Crystal & Symmetry & System & Functional & Result \\
\hline
chalcopyrite Ga2AsP & I-42d & P on Ga's site & DFT-HSE06 & (+/2+) double donor level above the valence band 0.90 eV; (+/2+) double donor level below the conduction band 1.15 eV; (0/+) donor level above the valence band 1.02 eV; (0/+) donor level below the conduction band 1.03 eV; (−/0) acceptor level above the valence band 1.78 eV; (−/0) acceptor level below the conduction band 0.27 eV \\
InGaF6 & R-3 & neutral F vacancy, F-rich & DFT-r2SCAN & formation energy of the unrelaxed defect 5.65 eV; change in total magnetization 1 μ_B \\
Fm$\bar{3}$m Pd(111) grown on Fm$\bar{3}$m BaSe(100) & - & - & r²SCAN+rVV10 & minimum atom–atom distance between film and substrate 2.50 Å; dipole potential step across the interface 2.19 eV \\
PrUO$_{4}$ & R$\bar{3}$m & - & r²SCAN+U & m*$_{DOS}$ (electrons) 14 mₑ; effective density of states at the conduction band edge at 300 K 1.3e+21 per cm³; energy difference from the first conduction band to the next with the same spin 0.05 eV; m$_{h}$ 4.6 mₑ; m$_{dh}$* 7.2 mₑ; N$_{v}$ at 300 K 4.9e+20 per cm³ \\